r2SCAN with HSE06 band edges gives an O self-interstitial in spinel ZnSc2O4 (remark: further charges may be stable) a donor level (+1/0) above E_v of 1.12 eV, a donor level (+1/0) below E_c of 3.76 eV, a transition level (0/-2) above E_v of 3.09 eV and a transition level (0/-2) below E_c of 1.79 eV.